Fr2CuH3 (C2/c) / DFT-r2SCAN / mh* (18° from c*) 1.6 m_0 / hole effective mass along the b axis 4.4 m_0 / hole effective mass at 18 degrees from the crystallographic a direction 4.5 m_0
Li(NH3)2NH2 (C222_1, #20) / r2SCAN+rVV10 / hole effective mass along a 4.4 m_0 / c-axis hole effective mass 11 m_0
delafossite KCeS2 / r2SCAN+rVV10 / basal-plane hole effective mass 22 m_0
Ho2Te3 (Fddd, #70) / r2SCAN+rVV10 / hole effective mass along the b axis 0.46 m_0 / hole effective mass along a 0.46 m_0 / c-axis hole effective mass 0.48 m_0
CaY2F8 (Cm, #8) / DFT-r2SCAN / effective hole mass along a direction tilted 14° from the c axis 3.4 m_0 / hole effective mass at 14 degrees from the direction perpendicular to the bc plane 9.2 m_0 / hole effective mass along the b axis 25 m_0
CuScSb2S5 (Cmc21) / r2SCAN+rVV10 / hole effective mass along a 0.49 m_0 / c-axis hole effective mass 1.4 m_0 / hole effective mass along the b axis 17 m_0
TlCaSeI (R3m, #160) / r2SCAN+rVV10 / basal-plane hole effective mass 0.87 m_0 / c-axis hole effective mass 0.29 m_0
RbNa2BN2 (I4/mmm) / DFT-r2SCAN / basal-plane hole effective mass 3.6 m_0 / c-axis hole effective mass 1.8 m_0
GeVO4 (Cmmm, #65) / r2SCAN+U / c-axis hole effective mass 1.4 m_0
Sr3ScAs3 (Pnma, #62) / r2SCAN+rVV10 / c-axis hole effective mass 1.6 m_0 / hole effective mass along the b axis 2.3 m_0 / hole effective mass along a 6.4 m_0
C28H24HgN2O2S2 (P-1) / r2SCAN+rVV10 / hole effective mass at 4 degrees from the crystallographic a direction 4.9 m_0 / effective mass of holes at 8° to the b-axis 14 m_0
Li2CeS3 (C2/c, #15) / DFT-r2SCAN / effective mass of holes at an angle of 9° to [101] 0.66 m_0 / hole effective mass along the b axis 0.79 m_0 / effective mass of holes at an angle of 11° to [10−1] 6.2 m_0
SrNiF4 (I4/mcm, #140) / r2SCAN+U / basal-plane hole effective mass 10 m_0 / c-axis hole effective mass 2.0 m_0
Ba2PtSe (R-3m) / r2SCAN+rVV10 / basal-plane hole effective mass 0.87 m_0 / c-axis hole effective mass 0.42 m_0
KAcTiS4 (P2_1/m, #11) / r2SCAN+rVV10 / hole effective mass along the b axis 0.59 m_0 / effective mass of holes at an angle of 9° to [10−1] 1.8 m_0 / effective mass of holes at an angle of 4° to [101] 14 m_0
Lu2Ge2O7 (C2/m, #12) / DFT-r2SCAN / hole effective mass at 29 degrees from the crystallographic a direction 2.2 m_0 / mh* (29° from c*) 5.1 m_0 / hole effective mass along the b axis 11 m_0
Ra2NF (R-3m) / r2SCAN+rVV10 / basal-plane hole effective mass 3.0 m_0 / c-axis hole effective mass 12 m_0
C10H6F4O4 (P2_1/c, #14) / r2SCAN+rVV10 / hole effective mass along a 3.1 m_0
Rb3Ni2PaO6 (C2/m, #12) / r2SCAN+U / hole effective mass at 3 degrees from the direction perpendicular to the bc plane 3.0 m_0 / hole effective mass along the b axis 3.5 m_0 / effective hole mass along a direction tilted 3° from the c axis 7.0 m_0
Rb2NpI2Cl4 (C2/m, #12) / r2SCAN+rVV10 / mh* (21° from c*) 1.5 m_0 / hole effective mass along the b axis 5.7 m_0
Cs2ThCl6 (P-3m1) / r2SCAN+rVV10 / basal-plane hole effective mass 4.6 m_0 / c-axis hole effective mass 2.8 m_0
C4H4O2N2 (P-1) / r2SCAN+rVV10 / effective hole mass along a direction tilted 14° from the c axis 4.9 m_0 / mh* (3° from b*) 6.2 m_0 / hole effective mass at 19 degrees from the direction perpendicular to the bc plane 27 m_0
Cs2K3PuO6 (C2/m, #12) / DFT-r2SCAN / hole effective mass along the b axis 4.6 m_0 / hole effective mass at 9 degrees from the direction perpendicular to the bc plane 6.3 m_0 / effective hole mass along a direction tilted 9° from the c axis 17 m_0
Na3LaTi2Nb2O12 (C2) / DFT-r2SCAN / hole effective mass along the b axis 1.2 m_0 / c-axis hole effective mass 1.5 m_0